crystal	symmetry	functional	unit cell volume (20 atoms) [Å³]
Ca5TeSe4	Immm, no. 71	DFT-r2SCAN	548.0